Computed values

formula	space group	system	method	remark	result
AuBa₂Sn	P4/mmm, tetragonal	-	r2SCAN	-	occupation n_5p per Sn atom 3.6; DOS-weighted average of E − E_F over occupied Sn 5p states -1.27 eV
Cu₂GeHgS₂Se₂	Fmm2, orthorhombic	at 300 kelvin	r2SCAN	-	size of cubic forces relative to harmonic forces in per cent for classical thermal motion 23; percent of heat-carrying phonon scattering due to four-phonon processes 27; percentage contribution of tunneling to thermal conductivity 8
AuC₂SiTa₄	P6̄m2, hexagonal	-	r2SCAN	-	absorption cross section per unit volume of a small sphere in water from 400 to 700 nm 13 μm²/μm³; absorption cross section per unit volume of a small sphere in water from 700 to 1350 nm 3.7 μm²/μm³
ilmenite-type MgSnO3	R-3	(10-14) surface, ending in half a plane of O over 2 O and MgSn, from the bulk band edges	r2SCAN	-	valence band maximum below the vacuum level 7.95 eV
CuInGa	F-43m	-	r2SCAN	-	occupation n_4s per Ga atom 1.2; DOS-weighted average of E − E_F over occupied Ga 4s states -6.16 eV; occupation n_4p per Ga atom 2.2; DOS-weighted average of E − E_F over occupied Ga 4p states -3.41 eV
monolayer PdSe₂ stacked on monolayer MoO₃	-	-	r²SCAN+rVV10	unreliable, as it has next to no gap	interfacial binding energy (E_b) 11.9 meV/Å^2; interlayer spacing 2.85 angstrom; interfacial dipole shift -1.35 eV
SSeZr	P3m1, trigonal	temperature: 300	Boltzmann equation in the hybrid HSE06+D3	relaxed again to a volume 8% smaller than its try's	average lattice thermal conductivity at room temperature from the Boltzmann transport equation (HSE06) 10.65 W m-1 K-1; lowest directional lattice thermal conductivity at room temperature from the Boltzmann transport equation with HSE06 4.32 W m-1 K-1; κ_ph anisotropy ratio (max/min, 300 K, HSE06-BTE) 3.19; average phonon broadening relative to mode frequency at room temperature from the BTE with the HSE06 hybrid functional 1.86 %; κ_C/(κ_P + κ_C) at room temperature (phonon BTE, HSE06) 0.70 %
MoNa₂O₆Re	P2₁/c, monoclinic	-	r²SCAN+U shifted to the HSE06 gap	-	static refractive index n(0) 4.55; high-frequency dielectric constant 20.7; n at 589 nm 0.50; optical birefringence (λ → ∞) 0.750; birefringence value (Δn) at λ = 589 nm 0.121; threshold energy for direct absorption of 1 per micrometer 0.64 eV